Calculated properties

When TiW2 in Fmmm is calculated with r²SCAN, with independent particles, the optical constant k of the film at 193 nm is 3.11, the refractive index n of the film at 193 nm is 1.25 and the thickness for OD 3 at 193 nm is 35 nm.
We ran r²SCAN, with independent particles on Cs4Tl2O in R-3m and found that its optical constant k of the film at 193 nm is 0.76 and its refractive index n of the film at 193 nm is 0.89.
When beta-Zr in Im-3m is calculated with r²SCAN, with independent particles, the optical constant k of the film at 193 nm is 1.98 and the refractive index n of the film at 193 nm is 0.76.
We ran r²SCAN with the gap of HSE06, with independent particles on Ac2Ti2O7 in Imma and found that its optical constant k of the film at 193 nm is 0.82 and its refractive index n of the film at 193 nm is 2.08.
When cuprostibite (dicopper antimonide) is calculated with r²SCAN+rVV10, with independent particles, the optical constant k of the film at 193 nm is 2.00, the refractive index n of the film at 193 nm is 1.27 and the thickness for OD 3 at 193 nm is 55 nm.
We ran r²SCAN, with independent particles on Zr6AlO in R-3 and found that its optical constant k of the film at 193 nm is 1.96, its refractive index n of the film at 193 nm is 1.32 and its thickness for OD 3 at 193 nm is 56 nm.